DFT results

γ-MnO2 (C2/m) (at 600 K) was studied in r2SCAN+U, where its median velocity of phonons carrying heat along the worst-conducting direction equals 3.0 km s⁻¹ and its median lifetime of heat-carrying phonons along the direction of lowest thermal conductivity equals 11 ps. VO(SeO3) (P21/c) (at 600 K) was studied in r2SCAN+U, where its median velocity of phonons carrying heat along the worst-conducting direction equals 1.9 km s⁻¹ and its median lifetime of heat-carrying phonons along the direction of lowest thermal conductivity equals 0.48 ps.